When MgInSi (magnesium indium silicide) [#164] is calculated with r2SCAN, the unit cell volume is 145.4 Å³, the number of formula units Z is 2 and the volume per atom is 24.24 Å³. When AsLaScTe [#160] is calculated with vdW-DF-C09, the volume of the conventional unit cell (hexagonal axes) is 317.2 Å³, the number of atoms in the cell is 12 and the volume per atom is 26.44 Å³.